Computed values

1. Ta5AlSb2 [I4/mcm]: Meep, on r²SCAN+rVV10 contrast of the reticle's dense line/space pattern 97.1 %, reticle-induced offset in best focus between two pitches 5.7 nm
2. Dy2NiRuO6 double perovskite: Meep, on r²SCAN with the gap of HSE06 contrast of the reticle's dense line/space pattern 100 %, reticle-induced offset in best focus between two pitches 15.4 nm
3. Sr2PdO3 [Immm]: Meep, on r²SCAN with the gap of HSE06 contrast of the reticle's dense line/space pattern 100 %, reticle-induced offset in best focus between two pitches 12.4 nm